Simulation summary

r2SCAN predicts that Zr$_{3}$Ti$_{2}$Co$_{3}$ (Cmcm) has a ΔH$_{f}$ of -0.19 eV per atom.

r2SCAN predicts that Zr$_{2}$NiCu$_{3}$Si$_{4}$ (P-4m2) has a ΔH$_{f}$ of -0.61 eV per atom.

r2SCAN gives Ti$_{3}$MoC$_{3}$ (Cmcm) a ΔH$_{f}$ of -0.76 eV per atom.

r2SCAN+U predicts that a substitutionally disordered alloy of LuRh$_{0.75}$V$_{0.25}$O$_{3}$ (Pnma) has a ΔH$_{f}$ of -2.69 eV per atom.

r2SCAN+rVV10 gives SrBiS$_{2}$F (P4/nmm) a ΔH$_{f}$ of -2.03 eV per atom.

vdW-DF-C09 predicts that V$_{6}$Mo$_{3}$Mn$_{2}$Cr (Cmmm) (remark: doubtful: it includes the strain energy of another functional's geometry) has a ΔH$_{f}$ of -0.15 eV per atom.

r2SCAN+rVV10 gives C$_{9}$H$_{9}$N$_{3}$O$_{5}$ (P-1) a ΔH$_{f}$ of -0.20 eV per atom.

r2SCAN+rVV10 predicts that Zn$_{4}$MnTe$_{5}$ (Cm) has a ΔH$_{f}$ of -0.53 eV per atom.